First-principles data

Within DFT (r2SCAN), Li₂UO₄ in Pnma is found to have a vibrational free energy (50 K) of 64 meV/atom, a vibrational free energy (100 K) of 62 meV/atom, a vibrational free energy (200 K) of 53 meV/atom, a vibrational free energy (298 K) of 36 meV/atom, a vibrational free energy (600 K) of -52 meV/atom and a vibrational free energy (1000 K) of -224 meV/atom.

Within DFT (r2SCAN), Cu3Al in Pmmn is found to have a vibrational free energy (50 K) of 35 meV/atom, a vibrational free energy (100 K) of 33 meV/atom, a vibrational free energy (200 K) of 17 meV/atom, a vibrational free energy (298 K) of -9 meV/atom, a vibrational free energy (600 K) of -130 meV/atom and a vibrational free energy (1000 K) of -351 meV/atom.

WO(PO₄) in P2₁2₁2₁ was studied in r2SCAN+U, where its vibrational free energy (50 K) equals 90 meV/atom, its vibrational free energy (100 K) equals 88 meV/atom, its vibrational free energy (200 K) equals 80 meV/atom, its vibrational free energy (298 K) equals 66 meV/atom, its vibrational free energy (600 K) equals -10 meV/atom and its vibrational free energy (1000 K) equals -163 meV/atom.

YScW₂N₆ in C2/c was studied in DFT (r2SCAN), where its vibrational free energy (50 K) equals 74 meV/atom, its vibrational free energy (100 K) equals 73 meV/atom, its vibrational free energy (200 K) equals 63 meV/atom, its vibrational free energy (298 K) equals 47 meV/atom, its vibrational free energy (600 K) equals -38 meV/atom and its vibrational free energy (1000 K) equals -205 meV/atom.